DFT results

We ran r2SCAN with HSE06 band edges on Sr on Na's site in Na2CuH3 (space group Cmce) (site 8f at 0 0.05 0.15, in equilibrium with the phases into which the crystal would decompose) (remark: further charges may be stable) and found that its defect formation energy E^f for a mid-gap Fermi level is 0.95 eV. We ran r2SCAN+rVV10 with HSE06 band edges on Sm on the Mg site in Mg₃TeSe₂ (space group Cc) (4a site (0.03, 0.24, 0.5), most favorable growth conditions for the defect) (remark: further charges may be stable) and found that its defect formation energy E^f for a mid-gap Fermi level is 0.62 eV. We ran r2SCAN+rVV10 with HSE06 band edges on Mg_Al in AlGaCu2Te4 (space group No. 82) (defect formation energy minimized over growth conditions) and found that its defect formation energy E^f for a mid-gap Fermi level is -0.01 eV. When v_Ca in orthorhombic Ca2Si (4c site (0.02, 0.25, 0.18), most favorable growth conditions for this defect) is calculated with r2SCAN with HSE06 band edges, the defect formation energy E^f for a mid-gap Fermi level is 1.60 eV.